Simulation summary

| formula | symmetry | theory | result |
|---|---|---|---|
| A15 Ti$_3$Pt | - | EAM (force field) | unit cell volume 137.4 Å³; number of formula units Z 2 |
| NaTlSn$_2$ | P4/mmm | r²SCAN | unit cell volume (Z = 1) 107.5 Å³ |
| L12 Cu$_3$Al | - | r²SCAN | unit cell volume (Z = 1) 48.33 Å³ |
| Al$_4$Ga$_2$PNAs$_4$ | C222 | LDA | unit cell volume 462.2 Å³; number of atoms in the cell 24 |
| Nb$_5$Cu | Cmmm | LDA | unit cell volume (Z = 2) 195.0 Å³ |
| Ag$_8$InGaSn$_2$Sb$_4$ | Fmm2 | PBEsol | unit cell volume 1328 Å³; number of atoms in the cell 64 |
| CdSbP | C2 | HSE06 | unit cell volume (12 atoms) 323.1 Å³ |
| KYbBr$_3$ | Pm$\bar{3}$m | PBEsol | unit cell volume 171.0 Å³; number of formula units Z 1 |